crystal	symmetry	method	effective mass of electrons [m_e]
Fr₃NbF₈	I-42m	DFT-r2SCAN	14.00